First-principles data

According to BEEF-vdW, Ni2In3Bi (Fmm2, orthorhombic) has an E_form of 0.0 eV per atom.